PBEsol run on SSiTi in I4/mmm finished: electron-phonon-coupling-weighted log-average phonon energy = 30.1 meV, λ × mean-squared phonon energy = 284 meV²
PBEsol run on IrSiSr in P2_13 finished: electron-phonon-coupling-weighted log-average phonon energy = 4.9 meV, clean-limit London penetration depth = 96 nm, clean-limit coherence length = 13 nm, superconducting gap variation over the Fermi surface = 11 %, λ × mean-squared phonon energy = 344 meV²
PBEsol run on BeIrSi2Th in I4mm finished: electron-phonon-coupling-weighted log-average phonon energy = 17.7 meV, clean-limit London penetration depth = 54 nm, clean-limit coherence length = 3182 nm, λ × mean-squared phonon energy = 254 meV²
PBEsol run on BiHMgTl in P4/nmm finished: electron-phonon-coupling-weighted log-average phonon energy = 6.1 meV, clean-limit London penetration depth = 48 nm, clean-limit coherence length = 221 nm, superconducting gap variation over the Fermi surface = 41 %, λ × mean-squared phonon energy = 350 meV²